Q: What does r²SCANh give for Ca15Sc(BO3)(SeO3)15 (P1)?
A: The volume of the conventional unit cell is 1106 Å³ and the number of atoms in the cell is 80.

Task: estimate the GGA-PBEsol result for Bi4S2SeTe3 (No. 44).
Answer: volume of the conventional unit cell 591.4 Å³, number of atoms in the cell 20 and volume per atom 29.57 Å³

Task: estimate the vdW-DF-C09 result for In4Se3S (Pm).
Answer: volume of the conventional unit cell (8 atoms) 230.1 Å³

Q: What does GGA-PBE give for La3Ti2N3O4 (No. 71)?
A: The volume of the conventional unit cell (24 atoms) is 323.9 Å³.